Formula, Symmetry, Functional, Magnetic moment [μB/atom]
Cr2F5, C2/c, r2SCAN+U, 0.00
Mn₁₂Th, I-4m2, r2SCAN, 0.00
Ca2Tl2N, P-3m1, rev-vdW-DF2, 0.00
RuTi₃, Fm-3m, vdW-DF, 0.57